DFT results

According to r2SCAN with HSE06's shift, amorphous B53Al35Zn12 oxide (remark: a learned potential made the glass) has a computed E<sub>Tauc</sub> of 6.146 eV and a n at 633 nm of 1.598.

At the r2SCAN+rVV10 shifted to the HSE06 gap level, Ba2SeF2 (Fddd) shows a n<sub>a</sub>(589 nm) of 1.99, a n<sub>b</sub>(589 nm) of 2.00 and an index of refraction along c at a wavelength of 589 nm of 1.97.

According to r2SCAN+U+rVV10 shifted to the HSE06 gap, CsSn<sub>2</sub>VBr<sub>8</sub> (P-1, triclinic) has a refractive index at 589 nm nearly normal to the ac plane of 2.14, a refractive index at 589 nm at 24° to the c axis of 2.26 and a real part of the refractive index at 589 nm with the electric field 22° off the a axis of 2.50.

At the r2SCAN level, scandium arsenate (Cmcm, orthorhombic) shows an electron effective mass of 0.86 mₑ.

According to r2SCAN, Y3CuSiS7 (P63) has a linear strain along a (%) per 1% increase in volume of 0.26 and a percent c-axis strain at 1% volumetric strain of 0.47.

According to r2SCAN+U, LaNiTeO6 (C2) has a Ni quadrupolar coupling magnitude of 25.4 MHz, a highest pure quadrupole resonance frequency of nickel of 12.7 MHz, a main component V<sub>zz</sub> of the EFG tensor at Te of 4.70 ×10²¹ V/m² and a Te quadrupolar asymmetry parameter η<sub>Q</sub> of 0.30.

At the r2SCAN with HSE06 band edges level, a Li-on-Sb antisite (LiSb) in lithium orthoantimonate (P2/c, monoclinic) shows a (1+/0) level relative to the valence band maximum of 1.21 eV, a (1+/0) level's depth below the conduction band minimum of 3.94 eV, a (0/1-) level relative to the valence band maximum of 1.68 eV, a (0/1-) level's depth below the conduction band minimum of 3.46 eV, a (1-/2-) level relative to the valence band maximum of 2.55 eV and a (1-/2-) level's depth below the conduction band minimum of 2.60 eV.

At the r2SCAN+rVV10 with HSE06 band edges level, Fm-3m NiSi2(111) on P21/c HfO2(10-1) (remark: this method failed a lab check: a barrier's change between two metals on one substrate) shows an n-type Schottky barrier height of 1.98 eV and a p-type Schottky barrier height of 3.68 eV.

According to SevenNet-l3i5 (machine-learned potential), Pu<sub>2</sub>SOF<sub>2</sub> (P-4m2, tetragonal) (P-4m2 order with 33% unlike pairs) has a volume of 16.7 Å^3/atom.

According to r2SCAN with spin–orbit coupling, SrIr<sub>2</sub>B<sub>2</sub> (Fddd, orthorhombic) (remark: The undoped crystal's own electrons and holes change the coefficient by 10 μV/K or more up to 10²¹ per cm³ at 300 K, up to 10²¹ at 600 K and up to 10²¹ at 900 K, and the second set's often at heavier doping and lower temperature too. Those values hang on the overlap, and on giving electrons and holes the same relaxation time. r2SCAN can close a real gap. HSE06 gives these bands no gap) has an undoped electrical conductivity over relaxation time along the c axis at 300 K of 60 ×10¹⁸ per Ω m s, an undoped electrical conductivity over relaxation time along the c axis at 600 K of 66 ×10¹⁸ per Ω m s and an undoped electrical conductivity over relaxation time along the c axis at 900 K of 74 ×10¹⁸ per Ω m s.

At the r2SCAN level, Li2PdH5 (Cmcm) shows a reflectance at 450 nm of 41 %, a reflectance at 550 nm of 41 %, a reflectance at 633 nm of 41 % and a reflectance at 650 nm of 41 %.

According to HLE16, half-Heusler TiNiGe has a computed electronic band gap of 0.45 eV.

At the r2SCAN+U level, NiNbO<sub>4</sub> (I4<sub>1</sub>md, tetragonal) shows a Nb quadrupolar coupling magnitude of 69.5 MHz and a highest pure quadrupole resonance frequency of niobium of 11.5 MHz.

At the r2SCAN level, Sr<sub>2</sub>Pd<sub>6</sub>BiP (Pmmn, orthorhombic) shows a N(E<sub>F</sub>) with SOC of 0.28 per eV per atom.

At the r2SCAN with HSE06 band edges level, a Eu substitutional on Hg (EuHg) in Cu<sub>2</sub>HgSiTe<sub>2</sub>S<sub>2</sub> (C2, monoclinic) shows a number of unpaired spins in charge state 0 of 7.

According to r2SCAN, YNpO<sub>4</sub>(OH)<sub>2</sub> (P-1, triclinic) has an elastic constant C<sub>45</sub> of -0.3 GPa, an elastic constant C<sub>46</sub> of 1.5 GPa and an elastic constant C<sub>56</sub> of -25.6 GPa.

At the r2SCAN level, the (010) face of Ag<sub>3</sub>Sb (Pmm2, orthorhombic) (top layer 2 Ag, then AgSb) shows a work function φ of 4.46 eV.

At the r2SCAN level, RbSrNb<sub>2</sub>O<sub>6</sub> (P4/mmm, tetragonal) shows a net spin moment of 0.00 μ_B/atom.

At the r2SCAN level, La12In3Sn (P4/mmm) shows a total spin magnetic moment with spin-orbit coupling of 1.40 μB per formula unit.

At the r2SCAN level, SnTaS2 (P-6m2) shows a B<sub>0</sub> of 80 GPa.

According to SCAN+rVV10, Se substituting for S in TiS (P63/mmc) (1 in 18) has an electronic DOS in a window of about ±0.4 eV centered on the Fermi energy of 0.606 states/eV per atom.

According to r2SCAN with HSE06 band edges, a Bi vacancy (VBi) in antiperovskite Mg<sub>3</sub>BiN (in the growth that favours it most) has a midgap formation energy of 1.22 eV.

At the r2SCAN+D4 level, ordered GaTe<sub>0.5</sub>Se<sub>0.5</sub> (P-6m2, hexagonal) shows a volume of 27.5 Å^3/atom.

According to r2SCAN+U, cubic rubidium nickel fluoride (Pm-3m, cubic) has a density of states effective mass for electrons of 5.2 mₑ, an electron effective density of states (Nc) at 300 K of 3e+20 cm⁻³, an E(next same-spin CB) − E(lowest CB) of 0.32 eV, a hole effective mass m<sub>h</sub>* of 12 mₑ, a hole density-of-states effective mass of 21 mₑ and an effective density of states in the valence band at 300 K of 2.5e+21 cm⁻³.

According to GW (G0W0 from PBE), Cs<sub>2</sub>PdS<sub>2</sub> (Cmc2<sub>1</sub>, orthorhombic) (-3.6% biaxial strain in the (100) plane) has a computed direct gap E<sub>g</sub>,dir of 2.399 eV.

According to r2SCAN+rVV10, Ta (110)/LaScO<sub>3</sub> (001) (orthorhombic perovskite structure) has an equilibrium interface separation d<sub>eq</sub> of 1.85 Å.

According to SevenNet-l3i5 (machine-learned potential), MgCu<sub>2</sub>Ga (P4/mmm, tetragonal) (+2.4% shear strain between [100] and [001]) (remark: doubtful: it relaxed to a cell whose proportions differ from the given one's by over 8%; without LO-TO splitting) has a highest Γ-point phonon frequency of 301 cm^-1.

At the r2SCAN level, the 119Sn Mössbauer parameters of Sc<sub>2</sub>AlSn<sub>2</sub> (Immm, orthorhombic) shows a δ(Sn) relative to CaSnO<sub>3</sub> or SnO<sub>2</sub> of 1.87 mm/s, a quadrupole splitting ΔE<sub>Q</sub> of Sn of -1.43 mm/s, a main component V<sub>zz</sub> of the EFG tensor at Sn of 15.3 ×10²¹ V/m² and a Sn quadrupolar asymmetry parameter η<sub>Q</sub> of 0.89.

According to HSE06, InGeTe3 (P-31m) has a computed minimum direct energy gap of 1.28 eV and a computed band gap including spin-orbit coupling of 0.87 eV.

At the r2SCAN level, the 119Sn Mössbauer parameters of FeSnF<sub>6</sub> (P-1, triclinic) shows a δ(Sn) relative to CaSnO<sub>3</sub> or SnO<sub>2</sub> of -0.28 mm/s, a quadrupole splitting ΔE<sub>Q</sub> of Sn of -0.22 mm/s, a main component V<sub>zz</sub> of the EFG tensor at Sn of 2.32 ×10²¹ V/m² and a Sn quadrupolar asymmetry parameter η<sub>Q</sub> of 0.88.

According to HISS, In<sub>2</sub>Ga<sub>4</sub>AsP<sub>3</sub>BiSb (C2, monoclinic) has a volume of 25.1 Å^3/atom.

According to r2SCAN+rVV10, C<sub>18</sub>H<sub>32</sub>CuN<sub>2</sub>O<sub>8</sub>P<sub>2</sub> (P-1, triclinic) has a site-projected magnetic moment of N of 0.05 Bohr magnetons and a site-projected magnetic moment of Cu of 0.70 Bohr magnetons.